First-principles data

Q: What does PBE0 give for RbSeO2F (Pnma)?
A: The unit cell volume is 410.2 Å³, the number of atoms in the cell is 20 and the volume per atom is 20.51 Å³.

Task: estimate the r2SCAN+rVV10 result for ThMnSiN (P4/nmm).
Answer: unit cell volume (Z = 2) 141.7 Å³

Task: estimate the GFN1-xTB (tight binding) result for WZ aluminium arsenide.
Answer: unit cell volume (Z = 2) 86.76 Å³

Q: What does DFT (PBEsol) give for Ca$_{2}$Y$_{4}$Ag$_{3}$ (Amm2)?
A: The unit cell volume is 482.9 Å³, the number of atoms in the cell is 18 and the volume per atom is 26.83 Å³.

Task: estimate the SevenNet-l3i5 (machine-learned potential) result for KYS$_{2}$ (R-3m).
Answer: unit cell volume (hexagonal axes, 12 atoms) 315.6 Å³

Q: What does PET-OMat-S (machine-learned potential) give for TiSeS (Imma)?
A: The unit cell volume is 506.7 Å³ and the number of formula units Z is 8.

Q: What does rVV10 give for ZrV$_{2}$S$_{2}$Se$_{4}$ (C2/m)?
A: The unit cell volume (18 atoms) is 389.4 Å³.

Q: What does r2SCAN+rVV10 give for chalcopyrite BeSiAs$_{2}$ (I-42d)?
A: The unit cell volume is 300.6 Å³ and the number of atoms in the cell is 16.